First-principles data

Within r2SCAN, a (102)-oriented surface of CuScOSe (space group P4/nmm) (outermost layer CuO, subsurface Se, from the bulk band edges) is found to have a valence band maximum below the vacuum level of 4.81 eV.
The (041) surface of BaSiN2 (space group Cmce) (ending in Ba over N and SiN, from the bulk band edges) was studied in HSE06, where its valence band maximum below the vacuum level equals 2.83 eV.
The (010) surface of La23RuO26(O2)11 (space group Pm) was studied in r2SCAN, where its valence band maximum below the vacuum level equals 4.01 eV.
Within r2SCAN, a (110)-oriented surface of HfO2 (space group C2/m) (8.9 Å slab) is found to have a valence band maximum below the vacuum level of 7.46 eV.
A (110)-oriented surface of Li3Ca2PN4 (space group C2/m) was studied in r2SCAN, where its valence band maximum below the vacuum level equals 2.84 eV.
Within r2SCAN, a (111)-oriented surface of Cs2AgSbCl6 double perovskite (space group Fm-3m) is found to have a valence band maximum below the vacuum level of 5.23 eV.
Within r2SCAN, a (01-15)-oriented surface of LaInPO (space group R-3m) (outermost layer O, subsurface In, from the bulk band edges) is found to have a valence band maximum below the vacuum level of 4.14 eV.
Within r2SCAN, a (100)-oriented surface of ZrSnGe2O7 (space group C2) (outermost layer O, subsurface half a layer of O, Ge, half a layer of O and ZrSnO, from the bulk band edges) is found to have a valence band maximum below the vacuum level of 5.80 eV.
The (210) surface of GaAl3N4 (space group P-43m) (ending in Ga (out of GaAl) over half a plane of N, half a plane of Al and 2 N, from the bulk band edges) was studied in HSE06, where its valence band maximum below the vacuum level equals 5.74 eV.
The (110) surface of CoScTe (space group F-43m) (no spin) was studied in r2SCAN, where its valence band maximum below the vacuum level equals 3.56 eV.
Within HSE06, a (11-20)-oriented surface of wurtzite GaP (outermost layer GaP, subsurface GaP, from the bulk band edges) is found to have a valence band maximum below the vacuum level of 5.56 eV. Experimentally, GaP (F-43m) has a surface ionisation energy of 5.83 eV (photothreshold).
Within r2SCAN+rVV10, a (100)-oriented surface of Ba4PdSb2 (space group I-42d) is found to have a valence band maximum below the vacuum level of 3.09 eV.
A (11-20)-oriented surface of MgZn3SSe3 (space group P3m1) (6.0 Å slab) was studied in r2SCAN, where its valence band maximum below the vacuum level equals 6.26 eV.
The (110) surface of NaScGe2O6 (space group C2/c) was studied in r2SCAN, where its valence band maximum below the vacuum level equals 7.42 eV.
A (11-20)-oriented surface of Er3CuSnS7 (space group P63) (outermost layer Er, subsurface Er and 3 S, from the bulk band edges) was studied in r2SCAN (remark: 4f levels left out), where its valence band maximum below the vacuum level equals 4.45 eV.
A (010)-oriented surface of KBiO2 (space group C2/c) (outermost layer K, subsurface Bi, from the bulk band edges) was studied in HSE06, where its valence band maximum below the vacuum level equals 4.33 eV.